First-principles data

| formula | symmetry | system | functional | result |
|---|---|---|---|---|
| ScInCS | P2/m, No. 10 | +0.5% axial strain in the [001] direction | OFR2 | N(E) within ~0.2 eV of EF 0.145 states/eV per atom |
| Zr6ZnGa | P4/mmm | - | DFT (r2SCAN) | shortest Zr–Ga bond length 3.07 angstrom; shortest Zr–Zn bond length 3.07 angstrom; distance between nearest zirconium atoms 3.07 angstrom |
| IrGe2 | Pnnm, No. 58 | - | DFT-LDA | formation enthalpy -0.21 eV/atom |
| K2InP2S7 | C2/m | - | r2SCAN+rVV10 and r2SCAN | Fröhlich electron-phonon coupling parameter for holes 4.89; hole polaron binding energy 134 meV; averaged LO-phonon energy ELO 26 meV |
| Li5Pt2Si | P-4m2, No. 115 | - | DFT (r2SCAN) | formation enthalpy -0.60 eV/atom |
| CaLa2Ga6 | P6/mmm | - | DFT (r2SCAN) | principal component of the electric field gradient at the calcium site 0.64 ×10²¹ V/m²; quadrupole asymmetry parameter for calcium 0.00; Ca NQCC (absolute value) 0.628 MHz; highest Ca NQR frequency 0.135 MHz; principal component of the electric field gradient at the lanthanum site 2.66 ×10²¹ V/m²; quadrupole asymmetry parameter for lanthanum 0.00 |
| Y3NiLiCuAl3 | P-62c, No. 190 | - | BEEF-vdW | theoretical band gap 0.00 eV |
| Ti2Ni3Pt4 | C2/m, No. 12 | - | DFT (r2SCAN) | C11 344 GPa; C12 196 GPa; C13 155 GPa; C22 314 GPa; C23 185 GPa; C33 345 GPa |
| BaCaSn | Pnma, No. 62 | - | optB86b-vdW | formation enthalpy -0.75 eV/atom |
| monoclinic HfO2 | P21/c | Sc on Hf's site next to Sr on Hf's site | hybrid DFT (HSE06) | magnetic moment (q = -3) 0 Bohr magnetons |
| Ga7S10 | R32, No. 155 | - | DFT (r2SCAN) | K/G 1.21; speed of sound (longitudinal) 4.04 km/s; transverse wave speed cT 2.54 km/s; average sound velocity 2.79 km/s; T_Debye 294 K; theoretical minimum κL 0.63 W/mK |
| PtP2O7 | P2_1/c, No. 14 | hole carriers | HSE06 + SOC | absolute Seebeck coefficient S(T = 900 K) at doping level N = 1e+18 cm⁻³ 747 uV/K; absolute Seebeck coefficient S(T = 900 K) at doping level N = 1e+19 cm⁻³ 549 uV/K; absolute Seebeck coefficient S(T = 900 K) at doping level N = 1e+20 cm⁻³ 350 uV/K |